DFT results

crystal & theory & remark & vibrational entropy at 300 K [k_B per atom] & ZPVE [meV/atom] \\
\hline
a-Ge-Te-Se-Sn (29 at.% Te, 21 at.% Se and 13 at.% Sn, balance Ge) & r²SCAN+rVV10 & a learned potential made the glass & 5.38 & 21.9 \\
amorphous Zr73Si27 & r²SCAN & a learned potential made the glass & 3.92 & 33.7 \\
Co-Hf-Mo-B metallic glass (13 at.% Hf, 8 at.% Mo and 6 at.% B, balance Co) & r²SCAN & a learned potential made the glass & 3.75 & 36.2 \\
amorphous aluminum scandium silicon oxide (Al0.55Sc0.35Si0.1O1.55) & r²SCAN+rVV10 & a learned potential made the glass & 1.77 & 85.4 \\
a-As-Se-Ge (34 at.% Se and 22 at.% Ge, balance As) & r²SCAN+rVV10 & a learned potential made the glass & 4.63 & 28.6 \\
W-Zr-B metallic glass (24 at.% Zr and 16 at.% B, balance W) & r²SCAN & a learned potential made the glass & 3.93 & 37.9 \\
amorphous Ge24As20Te56 & r²SCAN+rVV10 & a learned potential made the glass & 5.46 & 22.0 \\
amorphous aluminum silicon yttrium oxide (Al0.45Si0.3Y0.25O1.65) & r²SCAN+rVV10 & a learned potential made the glass & 1.86 & 88.3 \\
a-Ta-Si-O (cation ratio Ta:Si = 78:22) & r²SCAN+rVV10 & a learned potential made the glass & 2.31 & 78.2 \\
amorphous silicon lanthanum oxide (Si0.73La0.27O1.865) & r²SCAN+rVV10 & a learned potential made the glass & 2.07 & 91.4 \\
W5Ir4Ta metallic glass & r²SCAN & a learned potential made the glass & 4.69 & 24.7 \\
amorphous silicon zirconium titanium boron oxide (Si0.73Zr0.12Ti0.09B0.06O1.97) & r²SCAN+rVV10 & a learned potential made the glass & 1.85 & 98.9 \\
Fe-Sn metallic glass (26 at.% Sn, balance Fe) & r²SCAN & a learned potential made the glass; some cells are partly ordered & 4.20 & 30.4 \\
a-Te-Si (47 at.% Si, balance Te) & r²SCAN+rVV10 & a learned potential made the glass & 4.39 & 36.7 \\
a-Te-Ge-Sb (29 at.% Ge and 20 at.% Sb, balance Te) & r²SCAN+rVV10 & a learned potential made the glass & 5.68 & 19.5 \\
Ni-Ti-B metallic glass (28 at.% Ti and 22 at.% B, balance Ni) & r²SCAN & a learned potential made the glass & 2.98 & 50.2 \\
amorphous aluminum lanthanum titanium oxide (Al0.73La0.16Ti0.11O1.555) & r²SCAN+rVV10 & a learned potential made the glass & 1.86 & 82.9 \\
Ni-Au-P metallic glass (31 at.% Au and 25 at.% P, balance Ni) & r²SCAN & a learned potential made the glass; the alloy has partly unmixed & 4.28 & 33.4 \\
amorphous Ta54Ge26Ti20 oxide & r²SCAN+rVV10 & a learned potential made the glass & 2.32 & 74.5 \\
a-Al-Sc-O (cation ratio Al:Sc = 67:33) & r²SCAN+rVV10 & a learned potential made the glass & 1.73 & 84.2 \\
Co-Fe-Si-B metallic glass (20 at.% Fe, 19 at.% Si and 17 at.% B, balance Co) & r²SCAN & a learned potential made the glass & 2.84 & 52.1 \\
a-Te-Si (45 at.% Si, balance Te) & r²SCAN+rVV10 & a learned potential made the glass & 4.47 & 35.9 \\
a-AlSiON (39.1 at.% Al, 5.3 at.% Si, 27.8 at.% O and 27.8 at.% N) & r²SCAN+rVV10 & a learned potential made the glass & 1.44 & 95.4 \\
a-Ge-S-Se (32 at.% S and 28 at.% Se, balance Ge) & r²SCAN+rVV10 & a learned potential made the glass & 4.26 & 33.8 \\